Simulation summary

At the DFT-HSE06 level, Co2Fe3Mn2 (space group No. 8) (+1.8% shear strain between [010] and [001]) shows a calculated Eg of 0.00 eV. At the r2SCAN+SOC level, conduction-band electrons in CsF2Li (space group No. 15) shows a thermoelectric power (TEP) at 600 K with doping of 1e+18 per cubic centimetre of -496 uV/K, a thermoelectric power (TEP) at 600 K with doping of 1e+19 per cubic centimetre of -300 uV/K and a thermoelectric power (TEP) at 600 K with doping of 1e+20 per cubic centimetre of -126 uV/K. According to r2SCAN+rVV10, 3C-Ag(110) grown on M-NdNbO4(010) (remark: this method failed a lab check: work of separation) has a W_sep of 0.640 J/m². At the PET-OMat-S (machine-learned potential) level, AgCu4In2Ni (space group No. 6) shows a bulk modulus B of 110 GPa.